compound, space group, theory, result
Ge2Si3, "Imm2, orthorhombic", DFT (r2SCAN), unit cell volume (20 atoms) 421.4 Å³
KCuH3, "Pm-3m, cubic", DFT-PBE, unit cell volume 51.99 Å³; number of atoms in the cell 5